Computed values

Compound, Space group, Case, Theory, Site-averaged isomer shift δIS (rel. to InSb) [mm/s]
niobium cobalt antimonide Nb4Co5Sb5, I-4, 121Sb Mössbauer effect, DFT (r2SCAN), 2.49
lanthanum tin antimonide La2SnSb4, P-4m2, 121Sb Mössbauer effect, r²SCAN+rVV10, -0.42
CuSb6O8(SO4)2, P-1, 121Sb Mössbauer effect, r²SCAN+rVV10, -5.43
lanthanum platinum gold antimonide La2Pt3AuSb4, P-4m2, 121Sb Mössbauer effect, DFT (r2SCAN), 0.73
Ca2Ni5Sb3, Cmc21, 121Sb Mössbauer spectrum, DFT (r2SCAN), 2.25
Sb8Se3S9, P-1, 121Sb Mössbauer effect, r²SCAN+rVV10, -6.14